First-principles data

At the r2SCAN+U+rVV10 level, Ge2WF8 (P-1) shows an isochoric heat capacity CV at T = 50 K of 68 J/(mol K), an isochoric heat capacity CV at T = 100 K of 133 J/(mol K), an isochoric heat capacity CV at T = 200 K of 204 J/(mol K), an isochoric heat capacity CV at T = 298 K of 234 J/(mol K), an isochoric heat capacity CV at T = 600 K of 263 J/(mol K) and an isochoric heat capacity CV at T = 1000 K of 270 J/(mol K).
At the r²SCAN level, Ba2GaSn3 (Cm) shows an energy above the hull (EAH) of 18 meV per atom, an atomization energy per atom of 3.45 eV/atom, a Fermi-level density of states of 0.43 per eV per atom, a γ_band of 6.12 mJ/(mol K²), a ρ_calc of 5.71 g cm⁻³ and an E_form (SOC) of -0.668 eV/atom.
According to r²SCAN, Sc4Co4Ge7 (I4/mmm) has an energy above the hull (EAH) of 0.0 meV per atom, an atomization energy per atom of 4.71 eV/atom, a Fermi-level density of states of 0.51 per eV per atom, a γ_band of 18.0 mJ/(mol K²) and a ρ_calc of 6.78 g cm⁻³.
According to r²SCAN, SrPt3Al9 (R32) has an energy above the hull (EAH) of 0.0 meV per atom, an atomization energy per atom of 4.73 eV/atom, a Fermi-level density of states of 0.22 per eV per atom, a γ_band of 6.8 mJ/(mol K²), a ρ_calc of 6.47 g cm⁻³ and an E_form (SOC) of -0.790 eV/atom.
Measurements on LiOH·H2O (C2/m) find a standard entropy of 71.4 J/(mol K) for LiOH(H2O) (298.15 K, low-temperature calorimetry). At the r2SCAN+rVV10 level, LiOH·H2O (C2/m) shows a vibrational contribution to the entropy at 50 K of 3.6 J/(mol K), a vibrational contribution to the entropy at 100 K of 14.4 J/(mol K), a vibrational contribution to the entropy at 200 K of 41.4 J/(mol K), a vibrational contribution to the entropy at 298 K of 67.2 J/(mol K), a vibrational contribution to the entropy at 600 K of 129.6 J/(mol K) and a vibrational contribution to the entropy at 1000 K of 186.6 J/(mol K).
At the PBEsol+DMFT level, IrCo4 (I4/mmm) shows a Sommerfeld constant of 64.15 mJ/(mol K²).
At the r²SCAN level, Ba6RhAu2O (P21/c) shows an energy above the hull (EAH) of 65 meV per atom, an atomization energy per atom of 3.63 eV/atom, a Fermi-level density of states of 0.64 per eV per atom, a γ_band of 15.1 mJ/(mol K²), a ρ_calc of 6.44 g cm⁻³ and an E_form (SOC) of -0.894 eV/atom.
According to r²SCAN, Ba2PdPt3Sn4 (P-4m2) has an energy above the hull (EAH) of 1 meV per atom, an atomization energy per atom of 4.67 eV/atom, a Fermi-level density of states of 0.49 per eV per atom, a γ_band of 11.6 mJ/(mol K²), a ρ_calc of 9.85 g cm⁻³ and an E_form (SOC) of -0.826 eV/atom.